compound & space group & case & method & remark & result \\
\hline
beta1-Ni$_3$Si & - & -1% axial strain in the [110] direction & PBEsol & - & lowest Γ-point phonon frequency excluding acoustic modes (imaginary reported as negative) 208.7 cm⁻¹ \\
tetragonal ordered Mg$_{0.75}$Zn$_{0.25}$Te & P$\bar{4}$m2, no. 115 & - & r2SCAN+rVV10 & - & ionisation energy of a hydrogen-like donor 46.3 meV; effective Bohr radius of a hydrogenic donor 19.5 Å; static dielectric constant for point-charge screening 8.0 \\
trigonal Hg$_3$Cd$_3$S$_2$Se$_4$ & P$\bar{3}$m1, no. 164 & using the Cd$_3$Sn$_3$S$_2$Se$_4$ cell parameters & r²SCAN & - & lowest Γ-point phonon frequency excluding acoustic modes (imaginary reported as negative) -101.4 cm⁻¹ \\
Cu5ZnGa2 & I4/mmm & - & r²SCAN & - & real part of the dielectric function at 633 nm -16; imaginary part of the dielectric function at 633 nm 17 \\
V(PO4)F & P-1 & - & r2SCAN+U & - & rigidity modulus 45.4 GPa; E-modulus 112 GPa; Poisson coefficient 0.23; ρ 3.29 g/cm³; K 65.7 GPa; elastic anisotropy index Aᵁ 3.7 \\
tetragonal IrSr$_2$H$_5$ & I4mm, no. 107 & - & MACE-MPA-0 (machine-learned potential) & without LO-TO splitting & highest Γ-point phonon frequency 1845 cm⁻¹ \\
rhombohedral GaZn$_{16}$Y$_2$ & R3m, no. 160 & - & r²SCAN & - & nearest-neighbour Zn–Zn distance 2.51 Å; shortest Zn–Ga distance 2.55 Å; shortest Y–Ga distance 3.03 Å; shortest Y–Zn distance 3.07 Å \\
hexagonal ErCl$_3$O$_{12}$ & P6$_3$/m, no. 176 & - & r²SCAN & - & elastic stiffness C11 43.8 GPa; elastic stiffness C12 16.6 GPa; elastic stiffness C13 39.6 GPa; elastic stiffness C33 107 GPa; elastic stiffness C44 34.5 GPa \\
monoclinic VZr$_2$S$_4$ & C2/m, no. 12 & - & r²SCAN & - & EFG V$_{zz}$ (Zr) -4.81 ×10²¹ V/m²; η of the EFG at Zr 0.05; magnitude of the Zr quadrupole coupling constant 20.5 MHz; maximum zirconium nuclear quadrupole resonance (NQR) frequency 6.14 MHz; EFG V$_{zz}$ (V) -1.61 ×10²¹ V/m²; η of the EFG at V 0.89 \\
tetragonal MoZnSr$_2$O$_6$ & I4/m, no. 87 & Zn$_{\mathrm{Mo}}$ defect & r2SCAN with HSE06 band edges & - & number of unpaired electrons (q = 0) 0.00; number of unpaired electrons (q = -1) 1; number of unpaired electrons (q = -2) 2; number of unpaired electrons (q = -3) 1; number of unpaired electrons (q = -4) 0.00 \\
Hf2W & C2/m & - & PBEsol & - & mean Hf-site bond distance (CN = 14) 3.157 Å \\
orthorhombic ordered Zn$_{0.75}$Cd$_{0.25}$Se & Amm2, no. 38 & - & SevenNet-l3i5 (machine-learned potential) & - & lowest Γ-point phonon frequency excluding acoustic modes (imaginary reported as negative) 22.38 cm⁻¹ \\
CoAl(110) (Pm$\bar{3}$m) on CuGaS$_2$(101) (I$\bar{4}$2d) & - & - & r2SCAN+rVV10 & - & shortest interfacial contact distance 2.20 Å; interfacial dipole -0.05 eV \\
tetragonal W$_{11}$TaTi$_8$N$_{20}$ & P4mm, no. 99 & - & r²SCAN & - & ρ 11.04 g/cm³; E$_{coh}$ 6.80 eV/atom; Fermi-level density of states 0.30 per eV per atom \\
orthorhombic FeO & Cmcm, no. 63 & - & HSE06 & doubtful: the cell's symmetry or starting geometry may have kept it from a lower structure & calculated VBM–CBM gap 0.0 eV \\
hexagonal NiZr$_2$SiP & P6$_3$/mmc, no. 194 & - & r²SCAN & - & EFG V$_{zz}$ (Zr) -2.08 ×10²¹ V/m²; η of the EFG at Zr 0.00; magnitude of the Zr quadrupole coupling constant 8.84 MHz; maximum zirconium nuclear quadrupole resonance (NQR) frequency 2.65 MHz; EFG V$_{zz}$ (Ni) 2.04 ×10²¹ V/m²; η of the EFG at Ni 0.00 \\